Calculated properties

We ran r2SCAN on CrFeCoSi [F-43m] and found that its site moments (Cr) is 1.75 μB, its site moments (Fe) is 0.17 μB, its site moments (Co) is 1.20 μB and its site moments (Si) is -0.05 μB.
When CsNi2F6 [Fd-3m] is calculated with r²SCAN+U, the site moments (Ni) is 1.45 μB.
We ran r2SCAN on Co3Ir2Pt2 [C2/m] and found that its site moments (Ir) is 0.38 μB and its site moments (Pt) is 0.31 μB.
We ran r²SCAN+U+rVV10 on Cs4LiMn3Br12 [Im-3m] and found that its site moments (Mn) is 4.40 μB.
When NiCoCm2O6 [R-3] is calculated with r²SCAN+U, the site moments (Ni) is 1.55 μB and the site moments (Co) is 1.40 μB.
When CeRu2P2 [I4/mmm] is calculated with r2SCAN, the site moments (Ce) is 0.71 μB and the site moments (Ru) is -0.05 μB.
When LaMnAgGe2 [I-4m2] is calculated with r2SCAN, the site moments (La) is 0.03 μB, the site moments (Mn) is 3.92 μB and the site moments (Ge) is -0.05 μB.
We ran r²SCAN+rVV10 on PuPS4 [P-1] and found that its site moments (Pu) is 4.74 μB.
When V2CrCoIr2Al2 [P-4m2] is calculated with r2SCAN, the site moments (V) is 0.78 μB, the site moments (Cr) is -1.84 μB and the site moments (Co) is 1.51 μB.
We ran r²SCAN+U on Cu3GeCl2F6 [C2/m] and found that its site moments (Cl) is 0.05 μB.
When Ac2NiNpO8 [P-1] is calculated with r²SCAN+U, the site moments (Ni) is 0.86 μB.
We ran r²SCAN+U on CsBe2PuF8 [C2] and found that its site moments (Pu) is 4.42 μB.
When Pu3AsO3 [R-3] is calculated with r2SCAN, the site moments (Pu) is 4.29 μB, the site moments (As) is -0.17 μB and the site moments (O) is -0.05 μB.
When Sr6RhN [C2/m] is calculated with r²SCAN+rVV10, the site moments (Rh) is 0.07 μB.
When Y3NbFe8 [R3m] is calculated with r2SCAN, the site moments (Nb) is -1.45 μB.
When Mn2Pd5Al [Pbam] is calculated with r2SCAN, the site moments (Mn) is 4.16 μB and the site moments (Al) is -0.05 μB.